When Li on Mg's site in MgAl2TiO6 [R3] is calculated with r2SCAN with HSE06 band edges (remark: further charges may be stable), the N$_{unpaired}$ (q = 0) is 1 and the N$_{unpaired}$ (q = -1) is 0.00.
We ran r2SCAN+rVV10 with HSE06 band edges on Bi vacancy in CaAgBi [P63mc] (remark: further charges may be stable) and found that its N$_{unpaired}$ (q = 0) is 1.
We ran r2SCAN with HSE06 band edges on a Ga vacancy (V$_\text{Ga}$) in defect chalcopyrite zinc gallium selenide (2b site (0, 0, 0.5)) (remark: further charges may be stable) and found that its N$_{unpaired}$ (q = +3) is 0.00, its N$_{unpaired}$ (q = +2) is 1, its N$_{unpaired}$ (q = +1) is 0.00, its N$_{unpaired}$ (q = -1) is 2, its N$_{unpaired}$ (q = -2) is 1 and its N$_{unpaired}$ (q = -3) is 0.00.
We ran r2SCAN+rVV10 with HSE06 band edges on N substituting for Se (N$_\text{Se}$) in Mg$_2$SeTe [Cm, monoclinic] (on the 2a site, fractional coordinates 0.18, 0, 0.05) (remark: further charges may be stable) and found that its N$_{unpaired}$ (q = 0) is 1 and its N$_{unpaired}$ (q = -1) is 0.00.
We ran r2SCAN with HSE06 band edges on an O vacancy (V$_\text{O}$) in lanthanum oxyorthosilicate [C2/c, monoclinic] (4e site (0, 0.25, 0.25)) (remark: further charges may be stable) and found that its N$_{unpaired}$ (q = +2) is 0.00, its N$_{unpaired}$ (q = +1) is 1 and its N$_{unpaired}$ (q = 0) is 0.00.
When Al substituting for Mg (Al$_\text{Mg}$) in GeMg$_6$O$_8$ [Fm$\bar{3}$m, cubic] is calculated with r2SCAN with HSE06 band edges (remark: further charges may be stable), the N$_{unpaired}$ (q = +1) is 0.00 and the N$_{unpaired}$ (q = 0) is 1.
We ran r2SCAN+rVV10 with HSE06 band edges on Y substituting for Sr (Y$_\text{Sr}$) in B1 strontium sulfide (remark: further charges may be stable) and found that its N$_{unpaired}$ (q = +1) is 0.00 and its N$_{unpaired}$ (q = 0) is 1.
We ran r2SCAN with HSE06 band edges on Li substituting for Ca (Li$_\text{Ca}$) in Ca$_2$O$_{10}$Si$_2$TiZr [P$\bar{1}$, triclinic] (remark: further charges may be stable) and found that its N$_{unpaired}$ (q = +2) is 1, its N$_{unpaired}$ (q = +1) is 0.00, its N$_{unpaired}$ (q = 0) is 1 and its N$_{unpaired}$ (q = -1) is 0.00.